First-principles data

Task: estimate the r2SCAN+rVV10 result for ThTlLiS3 (Cmcm).
Answer: energy offset between the first and second valence bands 0.22 eV

Q: What does PET-OMAD-S (machine-learned potential) give for HgAlInS2Te2 (C2)?
A: The volume per atom is 28.6 Å3/atom.

Task: estimate the r²SCAN result for HfInCuS3 (P21/m).
Answer: rigidity modulus 22.7 GPa, modulus of elasticity in tension 57.6 GPa, Poisson's ratio 0.27, density 5.70 g/cm^3, K 38.2 GPa and universal anisotropic index 1.5

Q: What does r2SCAN+rVV10 give for Cd2HgS3 (Cc)?
A: The formation energy relative to the convex hull is 18 meV atom⁻¹, the E_coh is 2.69 eV atom⁻¹, the density is 5.72 g/cm^3 and the energy of formation including the spin-orbit interaction is -0.589 eV atom⁻¹.

Task: estimate the B3LYP result for BiPTe2S4 (P1).
Answer: computed min. direct gap 2.328 eV

Task: estimate the r2SCAN shifted to the HSE06 gap + spin-orbit coupling result for Cd2BiKF8 (Pmmm).
Answer: refractive index along the a axis at 589 nm 1.66, refractive index for 589 nm light polarised parallel to the b-axis 1.68 and n_c(589 nm) 1.68

Task: estimate the MACE-MPA-0 (machine-learned potential) result for In2Sr2O5 (P4/mmm).
Answer: lowest ω_opt(Γ) (< 0 if imaginary) -105.6 cm-1

Task: estimate the r²SCAN result for Zn4Pd4Ba3 (I-43m).
Answer: a 8.011 Å, density 7.101 g/cm^3, average nearest-neighbor distance ⟨d_NN⟩ 2.723 Å and shortest interatomic distance 2.511 Å